First-principles data

According to r2SCAN+D3(BJ), Hg2ZnTe3 (space group I-4m2) has a unit cell volume (12 atoms) of 389.2 Å³.

According to PET-OMat-S (machine-learned potential), HfPd4Au4 (space group I4/mmm) has a cell volume (18 atoms) of 302.8 Å³.

According to HSE06, PdIn2 (space group I4/mcm) has a unit cell volume (Z = 4) of 247.7 Å³.

According to r2SCAN+rVV10, Ag2BeSiSe4 (space group Pc) has a unit cell volume (Z = 2) of 354.1 Å³ and a volume per atom of 22.13 Å³.

At the MS-PBEl level, Cr (space group Pm-3n) shows a unit cell volume (8 atoms) of 90.38 Å³ and a volume per atom of 11.30 Å³.

According to LDA, LiN3 (space group R-3m) has a volume of the unit cell (hexagonal axes, 12 atoms) of 121.8 Å³ and a volume per atom of 10.15 Å³.

According to r²SCAN, CaZnAl (space group Pnma) has a volume of the unit cell of 257.0 Å³ and a number of atoms in the cell of 12.

At the r²SCAN level, HfNbC (space group R3m) shows a volume of the conventional unit cell (hexagonal axes) of 136.7 Å³ and a number of formula units Z of 3.

At the r²SCAN level, CsCl-type TiFe shows a cell volume (Z = 1) of 25.36 Å³.

At the r²SCAN level, SnB6 (space group P-3m1) shows a unit cell volume of 491.8 Å³, a number of formula units Z of 6 and a volume per atom of 11.71 Å³.

At the PBE0 level, L12 Cu3Au (space group Pm-3m) shows a volume of the unit cell of 53.56 Å³ and a number of atoms in the cell of 4.

According to HSEsol, Fe3Ni3Ga2 (space group Fmmm) (remark: doubtful: it relaxed to a cell whose proportions differ from the given one's by over 8%) has a unit-cell volume of 379.5 Å³ and a number of atoms in the cell of 32.

At the r2SCAN+rVV10 level, SrMgOsO6 (space group P-31c) shows a cell volume of 243.7 Å³ and a number of atoms in the cell of 18.

According to PET-MAD-S 1.6 (machine-learned potential), Sn2Se5 (space group C2/m) has a cell volume of 424.6 Å³, a number of atoms in the cell of 14 and a volume per atom of 30.33 Å³.

According to GGA-PBE, Sc3La (space group Fm-3m) has a volume of the unit cell of 441.2 Å³, a number of atoms in the cell of 16 and a volume per atom of 27.58 Å³.

According to MACE-MPA-0 (machine-learned potential), Mg2PbSnS4 (space group P2/m) has a cell volume of 175.7 Å³, a number of atoms in the cell of 8 and a volume per atom of 21.96 Å³.

At the LDA level, Ba2IrAl (space group R3m) shows a unit cell volume (hexagonal axes) of 407.3 Å³, a number of formula units Z of 3 and a volume per atom of 33.94 Å³.

At the MACE-MPA-0 (machine-learned potential) level, Ca8CdPd3 (space group P422) shows a volume of the conventional unit cell (Z = 1) of 354.7 Å³.

According to PET-OMAD-S (machine-learned potential), Ca3Cu2Be2P4 (space group P-3m1) has a unit cell volume (Z = 1) of 187.0 Å³ and a volume per atom of 17.00 Å³.

According to GGA-PBE, PbMg2N2 (space group P-3m1) has a unit cell volume of 74.42 Å³, a number of atoms in the cell of 5 and a volume per atom of 14.88 Å³.

According to MS1, YWB4 (space group P6/mmm) has a unit cell volume (6 atoms) of 60.00 Å³.

According to r2SCAN+rVV10, RbRu3O6 (space group Cmcm) has a cell volume V of 614.4 Å³ and a number of atoms in the cell of 40.

According to HSE06, Cu2CdSiSe2S2 (space group Pmn2_1) has a unit-cell volume (Z = 2) of 337.1 Å³ and a volume per atom of 21.07 Å³.

According to r2SCAN+rVV10, Ruddlesden–Popper Cs2SnI2Cl2 (space group I4/mmm) has a unit cell volume of 580.3 Å³, a number of formula units Z of 2 and a volume per atom of 41.45 Å³.

According to r²SCAN, In3GaTe2Se2 (space group F222) has a unit-cell volume of 959.4 Å³ and a number of atoms in the cell of 32.

At the r²SCAN level, BaGaSnH (space group P-3m1) shows a volume of the unit cell (8 atoms) of 194.6 Å³ and a volume per atom of 24.33 Å³.

At the rigid-ion Morse (force field) level, MgSiO3 (space group R32) shows a conventional cell volume (hexagonal axes) of 273.1 Å³ and a number of formula units Z of 6.

At the HSE06 level, RaNiO(O2) (space group P21/m) shows a unit cell volume (20 atoms) of 313.6 Å³ and a volume per atom of 15.68 Å³.

At the rev-vdW-DF2 level, NaHSe (space group C2/m) shows a conventional cell volume (12 atoms) of 287.2 Å³.

According to GGA-PBEsol, SnAs (space group P6_3/mmc) (remark: doubtful: two programs disagree under PBEsol) has a unit-cell volume (4 atoms) of 113.1 Å³.

According to r2SCAN+D3(BJ)-ATM, LaSc2BiO6 (space group R3) has a volume of the unit cell (hexagonal axes, Z = 3) of 402.6 Å³.

At the PET-OMAD-S (machine-learned potential) level, Au2ZnSnSe4 (space group Aem2) shows a unit cell volume of 820.4 Å³ and a number of formula units Z of 4.